DFT results

## LiNiOsO₄ (Imma)
r2SCAN+U results
cell volume V (Z = 4): 304.9 Å³

## AgPbI₃ (P3̄1m)
r2SCAN+rVV10 results
cell volume V: 385.3 Å³
number of atoms in the cell: 10

## La4Ti3O12 (R-3)
PBE results
cell volume V (hexagonal axes, 57 atoms): 715.6 Å³
volume per atom: 12.55 Å³

## TaRu₂Si (P4/mmm)
r²SCAN results
cell volume V: 55.80 Å³
number of atoms in the cell: 4
volume per atom: 13.95 Å³

## Lu₃Ru₉Ge₂B₄ (P6/mmm)
r²SCAN results
cell volume V: 253.6 Å³
number of atoms in the cell: 18

## sinoite (disilicon dinitride oxide)
MACE-MPA-0 (machine-learned potential) results
cell volume V: 243.9 Å³
number of formula units Z: 4

## Ta₈Mo (I4/mmm)
PET-MAD-S 1.6 (machine-learned potential) results
cell volume V (Z = 2): 321.6 Å³

## Ge₃Sn₃P₅N₃ (P6̄)
PET-MAD-S 1.6 (machine-learned potential) results
cell volume V (14 atoms): 284.6 Å³

## WSe3 (P4/ncc)
SevenNet-l3i5 (machine-learned potential) results
cell volume V: 564.0 Å³
number of atoms in the cell: 16

## Nb2CN (Cmc21)
PBEsol results
cell volume V (Z = 4): 175.2 Å³

## La₄Ni₂Zn₂BC (I4/mmm)
r²SCAN results
cell volume V (20 atoms): 435.5 Å³

## InGe (F4̄3m)
r2SCAN+rVV10 results
cell volume V: 229.0 Å³
number of atoms in the cell: 8

## AlSe₂ (Pa3̄)
rev-vdW-DF2 results
cell volume V (12 atoms): 241.5 Å³
volume per atom: 20.13 Å³

## TlBGaAl₂As₅ (R3m)
PBEsol results
cell volume V (hexagonal axes): 667.3 Å³
number of atoms in the cell: 30
volume per atom: 22.24 Å³

## AlPdNiIn (F4̄3m)
r²SCAN results
cell volume V: 236.6 Å³
number of formula units Z: 4

## Sc₃NiC₄ (Immm)
PBE results
cell volume V: 179.2 Å³
number of formula units Z: 2

## TiMo (Cmmm)
SevenNet-l3i5 (machine-learned potential) results
cell volume V (4 atoms): 64.38 Å³
volume per atom: 16.10 Å³

## La₂ZrTaGe₂ (Immm)
PET-OMat-S (machine-learned potential) results
cell volume V: 296.2 Å³
number of formula units Z: 2
volume per atom: 24.69 Å³

## Co₂PdNi (P6̄m2)
EAM (force field) results
cell volume V: 48.73 Å³
number of atoms in the cell: 4
volume per atom: 12.18 Å³

## BaSrHfZrO6 (P4/nmm)
MACE-MPA-0 (machine-learned potential) results
cell volume V (20 atoms): 296.4 Å³

## Li4MgSi2 (R3m)
r²SCAN results
cell volume V (hexagonal axes): 322.6 Å³
number of formula units Z: 3

## SrHgF₄ (Cmcm)
PBEsol results
cell volume V: 435.1 Å³
number of atoms in the cell: 24

## HgBe₂F₆ (C2/c)
r2SCAN+rVV10 results
cell volume V: 414.7 Å³
number of formula units Z: 4

## hexagonal boron nitride
rev-vdW-DF2 results
cell volume V: 35.85 Å³
number of formula units Z: 2